DFT results

DFT-PBEsol predicts that A15 Nb3Rh has a cell volume of 132.9 Å³, a number of formula units Z of 2 and a volume per atom of 16.62 Å³. DFT-PBEsol predicts that CaRuO3 (calcium ruthenium oxide) (P6322, #182) has a cell volume (Z = 2) of 131.0 Å³. DFT-PBEsol predicts that MgHgZn2Se4 (P3m1) has a cell volume of 198.8 Å³ and a number of atoms in the cell of 8. DFT-PBE gives Fe7Co5NiPt intermetallic (Amm2, #38) a cell volume of 335.5 Å³ and a number of atoms in the cell of 28. DFT (r2SCAN) gives Sr2Mg4Au3Zn (P-4m2) a cell volume (10 atoms) of 239.3 Å³. SCAN gives anduoite (RuAs2) a cell volume of 99.66 Å³, a number of formula units Z of 2 and a volume per atom of 16.61 Å³. hybrid DFT (HSE06) predicts that Fr6H2BrCl3 (Cm, #8) has a cell volume of 1053 Å³, a number of formula units Z of 2 and a volume per atom of 43.86 Å³. DFT-PBEsol predicts that AuPd2CuSn2 (P3m1) has a cell volume of 99.98 Å³ and a number of atoms in the cell of 6. DFT (r2SCAN) gives Mg2AlO2(BO3) (P2/m, #10) a cell volume of 161.1 Å³ and a number of formula units Z of 2. DFT-PBEsol gives cubic diamond (C) a cell volume (8 atoms) of 44.93 Å³. r²SCAN+SOC gives In7Sn2 intermetallic (P-31m, #162) a cell volume (Z = 1) of 238.4 Å³. DFT (r2SCAN) gives Ce3Ta2N6 (cerium tantalum nitride) (I4/mmm, #139) a cell volume (Z = 2) of 319.9 Å³. DFT-PBEsol gives AgSn (P63/mmc) a cell volume of 89.79 Å³ and a number of atoms in the cell of 4. optB88-vdW predicts that Mg4Hg2STe5 (P3m1) has a cell volume (12 atoms) of 315.2 Å³ and a volume per atom of 26.27 Å³. r²SCAN+rVV10 predicts that K2TlTe6 (I4/mmm) has a cell volume of 665.8 Å³, a number of formula units Z of 2 and a volume per atom of 36.99 Å³. DFT (r2SCAN) gives CrSi2 (chromium silicide) (Fddd, #70) a cell volume (24 atoms) of 277.5 Å³ and a volume per atom of 11.56 Å³.